compound	symmetry	system	theory	remark	result
intermetallic LiMgAuSn	F-43m, #216	holes	r2SCAN+SOC	The undoped crystal's own electrons and holes change the coefficient by 10 μV/K or more up to 10²⁰ per cm³ at 300 K, up to 10²¹ at 600 K and up to 10²¹ at 900 K, and the second set's often at heavier doping and lower temperature too. Those values, of which some even have their sign reversed, hang on the overlap, and on giving electrons and holes the same relaxation time. r2SCAN can close a real gap. HSE06 gives these bands no gap	Seebeck coefficient at 900 K and a carrier concentration of 1e+18 cm⁻³ -2 μV/K; Seebeck coefficient at 900 K and a carrier concentration of 1e+19 cm⁻³ -2 μV/K; Seebeck coefficient at 900 K and a carrier concentration of 1e+20 cm⁻³ -2 μV/K; Seebeck coefficient at 900 K and a carrier concentration of 1e+21 cm⁻³ 6 μV/K
scandium germanide ScGe3	Cmcm, #63	-	r2SCAN	-	phonon energy at 50% accumulation of the 77 K electrical resistivity 15 meV